Simulation summary

[r2SCAN] tetragonal V3Mn2 (space group P4/mmm, no. 123): energy of formation = -0.17 eV per atom
[LAK] hexagonal Zr3Si5 (space group P-62m, no. 189): energy of formation = -0.49 eV per atom
[TPSS] cubic TlHgBr3 (space group Pm-3m, no. 221) (remark: doubtful: it includes the strain energy of another functional's geometry): energy of formation = -0.59 eV per atom
[r2SCAN] La2PtSn4 (space group Amm2): energy of formation = -0.84 eV per atom